Crystal & Space group & Case & Theory & Result \\
\hline
hexagonal Au1 Pt1 & P6$_{3}$mc & - & r2SCAN & density 19.92 g/cm³; energy above competing phases 32 meV/atom; cohesive energy 4.52 eV/atom; states at Fermi level 0.86 per eV per atom \\
monoclinic Ca1 Fe1 O5 Si1 & C2/c & - & r2SCAN & density 3.84 g/cm³; cohesive energy 5.76 eV/atom \\
rhombohedral Al1 Ba1 La1 O6 Ti1 & R3m & - & r2SCAN & density 6.27 g/cm³; energy above competing phases 31 meV/atom; cohesive energy 6.61 eV/atom \\
tetragonal Al2 Li2 Nb1 Re1 & P4/nmm & NM calculation & r2SCAN & density 5.66 g/cm³; cohesive energy 4.30 eV/atom; states at Fermi level 0.44 per eV per atom \\